Simulation summary

According to r²SCAN+rVV10 with HSE06 band edges, magnesium at the praseodymium position (Mg_Pr) in PrNaTe₂ in Fd3̄m, #227 (remark: further charges may be stable; 4f levels left out) has a transition level above valence band (0/-1) of 0.22 eV and a transition level below conduction band (0/-1) of 1.41 eV.